{"compound": "KLuO2", "space_group": "R-3m", "method": "DFT-r2SCAN", "unit cell volume (hexagonal axes) [Å³]": 182.5, "number of atoms in the cell": 12, "volume per atom [Å³]": 15.21}
{"compound": "delta-WN", "method": "DFT (LDA)", "unit-cell volume (2 atoms) [Å³]": 19.89}
{"compound": "Ge2SnSiO8", "space_group": "Immm", "method": "MACE-MPA-0 (machine-learned potential)", "unit-cell volume [Å³]": 240.4, "number of formula units Z": 2}
{"compound": "Cd2SSe", "space_group": "P3m1", "method": "SevenNet-l3i5 (machine-learned potential)", "volume of the conventional unit cell [Å³]": 112.3, "number of formula units Z": 1}
{"compound": "Ga3AlN4", "space_group": "Cm", "method": "DFT-PBE", "unit cell volume [Å³]": 183.6, "number of atoms in the cell": 16}
{"compound": "Cd₄HfSc₃", "space_group": "P4/mmm", "method": "DFT-r2SCAN", "cell volume [Å³]": 172.3, "number of atoms in the cell": 8}
{"compound": "WZ InP", "method": "DFT-PBE", "unit cell volume [Å³]": 105.5, "number of atoms in the cell": 4}
{"compound": "CsLuSe2", "space_group": "R-3m", "method": "DFT-r2SCAN", "unit cell volume (hexagonal axes) [Å³]": 376.4, "number of formula units Z": 3}